DFT results

DFT-HSE06 run on CaMgSi2O6 (C2/c), F_O, site (0.13, 0.1, 0.69), multiplicity 8, Wyckoff letter f finished: E(+/-) - E_VBM = 5.10 eV, E_CBM - E(+/-) = 1.40 eV
r2SCAN+rVV10 run on film of AlInAs2 (100) [P-4m2] [zincblende (110)] on AlInP2 (112) [P-4m2] [zincblende (110)], lattice match 4 finished: reversible work per unit area to separate the interface into two free surfaces = 1.94 J/m^2, distance between the closest film and substrate atoms = 2.37 Å, interfacial dipole step Δ_dip = 0.08 eV
PET-MAD-S 1.6 (machine-learned potential) run on ZnPbSnSe3 (P3m1) (remark: doubtful: it relaxed to a cell whose proportions differ from the given one's by over 8%) finished: E_form = -0.5 eV atom⁻¹
r2SCAN with HSE06 band edges run on Ga4SiO8 (C2/m), V_Ga, 4i, frac. coords. 0.46 0 0.28, growth conditions minimizing the defect's E_form finished: defect formation energy at mid-gap = 3.05 eV
r2SCAN+rVV10 run on Ba2CuZrSe5 (Cmc2_1) finished: partial DOS of Ba 5d states at E_F per eV and Ba atom = 0.052, partial DOS of Cu 3d states at E_F per eV and Cu atom = 0.82, partial DOS of Zr 4d states at E_F per eV and Zr atom = 0.15, partial DOS of Se 4p states at E_F per eV and Se atom = 0.52
DFT-r2SCAN run on YCoB2 (Pnma) finished: arithmetic mean of the phonon frequencies = 385 cm⁻¹, Debye temperature Θ_D based on the mean phonon frequency ⟨ω⟩ = 739 K, largest gap in the phonon spectrum = 184 cm⁻¹, E_ZPE = 71.6 meV atom⁻¹, c_v at 298 K = 0.436 J/(g K)
DFT-r2SCAN run on ScTiIr2 (P4/mmm) finished: partial DOS of Sc 3d states at E_F per eV and Sc atom = 0.39, partial DOS of Ti 3d states at E_F per eV and Ti atom = 0.72, partial DOS of Ir 5d states at E_F per eV and Ir atom = 0.24
r2SCAN+rVV10 run on La(H2PO2)3·H2O (P-1), (01-1) surface, ending in H over H, 2 H, P and O finished: surface energy per unit area = 0.2 J/m^2
DFT-r2SCAN run on Sc3CuGa2 (P-3m1) finished: bulk modulus K = 89 GPa
DFT-HSE06 run on ordered CuCNSe0.25S0.75 (Cm) finished: calculated density = 2.977 g/cc, mean NN distance = 1.487 Å, a-axis length = 23.06 Å, unit-cell edge length b = 3.946 Å, lattice constant c = 6.846 Å, lattice angle β of the conventional cell = 107.2 °
DFT-r2SCAN run on Hf4NbC5 (R-3m) finished: cell volume per atom = 12 Å3/atom
DFT-r2SCAN run on BaMgHgF6 (Imma) finished: number of electrons in occupied 5p states per Ba atom = 6.0, DOS-weighted average of E − E_VBM over occupied Ba 5p states = -9.09 eV, number of electrons in occupied 5d states per Hg atom = 9.9, DOS-weighted average of E − E_VBM over occupied Hg 5d states = -3.58 eV, number of electrons in occupied 2p states per F atom = 5.8, DOS-weighted average of E − E_VBM over occupied F 2p states = -1.76 eV
DFT-r2SCAN run on FeNi5Ga2 (I4/mmm) finished: cell volume per atom = 11 Å3/atom
AM05 run on MoGaSb (I4mm) finished: cell volume per atom = 17 Å3/atom
LC-ωPBE run on ordered GaP0.25As0.5Sb0.25 (I-4), -3% uniaxial deformation along [110], cell otherwise fixed finished: calculated lowest direct band-gap energy E_dir = 5.416 eV, strain energy E_s = 11.38 meV atom⁻¹, uniaxial tensile stress (negative in compression) = -5.571 GPa
DFT-r2SCAN run on Sr2Pt4In3Bi (P-4m2) finished: density of states at the Fermi energy including spin-orbit interaction = 0.40 per eV per atom
DFT-r2SCAN run on ZrN on top of Ge (110) finished: interface energy per unit area = 1.38 J/m^2
DFT-r2SCAN run on ZrTaTi2 (Fm-3m) finished: E_form = 0.2 eV atom⁻¹
DFT-r2SCAN run on Ti2AuO (Cmcm) finished: E_form = -1.5 eV atom⁻¹
DFT-r2SCAN run on La4RhInGe4 (C2/m) finished: partial DOS of Ge 4p states at E_F per eV and Ge atom = 0.27
DFT-r2SCAN run on VCr2Si6 (C222) finished: mean-field transition temperature T_MF = 91 K, θ_CW = 91 K, energy span of the magnon dispersion = 167 meV
DFT-r2SCAN run on SrHf3As4 (P63/mmc) finished: density of states at the Fermi energy including spin-orbit interaction = 0.29 per eV per atom
r2SCAN+rVV10 run on NaSeO2 (P2/c) finished: mean Bader basin volume V_Bader of Na = 8.4 Å^3, mean Bader basin volume V_Bader of Se = 18.9 Å^3, mean Bader basin volume V_Bader of O = 16.8 Å^3
DFT-HSE06 run on α-quartz SiO2, interstitial Be (Be_i) diffusion, 2+ charge state (remark: this method missed its lab check) finished: migration barrier along [0 0 1] = 0.50 eV
r2SCAN+rVV10 run on C6H9IO4 (P2_12_12_1) finished: energy above the ground-state hull = 263 meV atom⁻¹, energy of cohesion = 4.41 eV atom⁻¹, calculated density = 2.45 g/cc, DFT+SOC formation energy = -0.405 eV atom⁻¹
DFT-r2SCAN run on CaNi4Sn2 (I4/mcm), neutral V_Ca, Ca-rich regime finished: unrelaxed defect formation energy = 2.99 eV, change in total magnetic moment = 0.0 Bohr magnetons
DFT-r2SCAN run on UTcIr2 (P4/mmm) finished: bulk modulus K = 279 GPa
PET-MAD-S 1.6 (machine-learned potential) run on Ag2MgI4 (P-42m) finished: min. optical phonon freq. at Γ (imag. as negative) = 27.00 cm⁻¹
r2SCAN+U run on Sr3CoInO6 (R-3c), absolute temperature 300 K finished: a-axis κ_ph within one 100 nm crystallite = 3.7 W m-1 K-1, phonon thermal conductivity in the b direction inside one 100 nm grain = 3.7 W m-1 K-1, intragrain lattice thermal conductivity along c for a grain size of 100 nm = 6.3 W m-1 K-1
DFT-r2SCAN run on LaAgAs (P6_3/mmc) finished: 450 nm reflectance = 42 %, 550 nm reflectance = 45 %, 633 nm reflectance = 38 %, 650 nm reflectance = 37 %
r2SCAN+rVV10 run on film of Nb (110) [Im-3m] on RbIO3 (11-20) [R3m] (remark: this method failed a lab check: work of separation) finished: work per unit area to separate the interface into two free surfaces = 5.13 J/m^2
r2SCAN+DMFT at 600 K with a fixed double counting, paramagnetic run on Ti4CoNi (F-43m), double counting: fixed, bands: r2scan, kelvin: 600 finished: charge gap of the paramagnetic DMFT solution = 0.0 eV, ratio of the DMFT effective mass to the band mass = 1.20, DMFT electronic specific heat coefficient per formula unit = 23.7 mJ/(mol K²), largest persistent on-site moment along one axis in the paramagnetic DMFT solution = 0.20 Bohr magnetons, largest DMFT instantaneous on-site magnetic moment (z component) = 1.61 Bohr magnetons